Calculated properties

Ni3Cu (space group Imm2, No. 44), (100) surface plane, film thickness 7.4 Å
functional: DFT-r2SCAN
surface energy per unit area: 2.30 J/m2

Mg2ZnTe3 (space group Cmc21, No. 36), (310) surface plane
functional: DFT-r2SCAN
surface energy per unit area: 0.32 J/m2

La3Bi3O11 (space group Pn-3, No. 201), (110) surface plane
functional: DFT-r2SCAN
remark: perhaps lowered by a distortion
surface energy per unit area: 0.51 J/m2

Co5GaAl4 (space group P4/mmm), (110) surface, 4.0 Å film
functional: SevenNet-l3i5 (machine-learned potential)
surface energy per unit area: 1.77 J/m2

Sc6SeS5 (space group C2/m, No. 12), (131) surface plane
functional: DFT-r2SCAN
surface energy per unit area: 0.62 J/m2

PtCuSn2 (space group P-3m1, No. 164), (10-11) surface plane, a half-occupied layer of Pt termination above Sn
functional: DFT-r2SCAN
surface energy per unit area: 1.21 J/m2

SrPd2In (space group P63/mmc, No. 194), (0001) surface plane
functional: DFT-r2SCAN
surface energy per unit area: 0.82 J/m2

C10H15CaNO9P2 (space group P-1), (001) surface, ending in H over O
functional: r²SCAN+rVV10
surface energy per unit area: 0.40 J/m2